First-principles data

Li2BaSnSe4 (#121) by r2SCAN+rVV10 → ΔEf -1.4 eV atom⁻¹
rhombohedral RbYS2(0001) covered by cubic Nb(111) by r2SCAN+rVV10 with HSE06 band edges (remark: this method failed a lab check: a barrier's change between two metals on one substrate) → ΦBn 2.88 eV, ΦBp 0.343 eV
tetragonal In(101) on top of orthorhombic V6Si5(110), coincidence cell 4 by r2SCAN+rVV10 → work of separation W_sep 2.04 J m⁻², minimum interfacial distance 2.77 angstrom, contact potential difference (CPD) -0.971 eV
Mo6AlSi (#200) by r2SCAN → shear modulus 139 GPa, Young's modulus E 351 GPa, Poisson's ratio ν 0.27, volumetric mass density 8.82 g/cc, bulk modulus B 250 GPa, universal elastic anisotropy (AU) 0.18